{"formula": "GaO", "sg": "Pbca", "case": "temperature: 300, bands: hse06, carriers: electrons, doping: 19", "xc": "r²SCAN's bands fitted to HSE06's (with spin-orbit coupling)", "bandgap of the input band structure (HSE06 with SOC) [eV]": 3.11}
{"formula": "Bi4MgTe7", "sg": "P-3m1, #164", "xc": "r²SCAN's bands fitted to HSE06's (with spin-orbit coupling)", "bandgap of the input band structure (HSE06 with SOC) [eV]": 0.16}
{"formula": "PdGa2Te4", "sg": "I4/m, #87", "case": "temperature: 600, bands: hse06, carriers: electrons, doping: 19", "xc": "r²SCAN's bands fitted to HSE06's (with spin-orbit coupling)", "bandgap of the input band structure (HSE06 with SOC) [eV]": 0.96}
{"formula": "Pb3Ge10Te10S3", "sg": "R3, #146", "case": "temperature: 300, bands: hse06, carriers: holes, doping: 19", "xc": "r²SCAN's bands fitted to HSE06's (with spin-orbit coupling)", "bandgap of the input band structure (HSE06 with SOC) [eV]": 0.75}
{"formula": "Ba2GeP4", "sg": "I-42d", "case": "temperature: 600, bands: hse06, carriers: electrons, doping: 19", "xc": "r²SCAN's bands fitted to HSE06's (with spin-orbit coupling)", "bandgap of the input band structure (HSE06 with SOC) [eV]": 1.38}
{"formula": "BaZrN2", "sg": "P4/nmm", "xc": "r²SCAN's bands fitted to HSE06's (with spin-orbit coupling)", "bandgap of the input band structure (HSE06 with SOC) [eV]": 2.04}
{"formula": "β-gallium telluride", "xc": "r²SCAN's bands fitted to HSE06's (with spin-orbit coupling)", "bandgap of the input band structure (HSE06 with SOC) [eV]": 0.78}